Formula  Space group  Theory  Plasma frequency [eV]  Rms Fermi velocity [×10⁵ m/s]  Resistivity times mean free path [×10⁻¹⁶ Ω m²]  Lowest plasma frequency [eV]  Highest plasma frequency [eV]  Resistivity times mean free path along best axis [×10⁻¹⁶ Ω m²]
WRh2Pt  Ama2  DFT-r2SCAN  2.82  2.59  18.1  2.09  3.18  15.0
Ti3Nb2Ga  P-3m1  DFT-r2SCAN  2.22  2.34  24.3  2.19  2.27  23.6
YPd3Si  P4mm  DFT-r2SCAN  5.06  5.74  12.3  4.67  5.76  10.4
Y4IrSn3  Pmm2  DFT-r2SCAN  2.60  3.21  25.7  1.56  3.26  18.9
Ca2MgAu2  P4/mbm  DFT-r2SCAN  4.90  6.68  15.0  4.65  5.02  14.5
CeRhSi3  I4mm  DFT-r2SCAN  2.48  3.24  28.2  2.42  2.59  26.0
Sc2CoPd  P4/mmm  DFT-r2SCAN  5.26  6.68  12.4  4.73  5.50  11.3
BaCuZnSn2  I-4m2  DFT-r2SCAN  4.48  7.33  18.9  4.02  4.69  17.9